r2SCAN run on ErCoSn intermetallic [#62] finished: abs(ms) on Co (SOC, no 4f moments) = 1.57 μB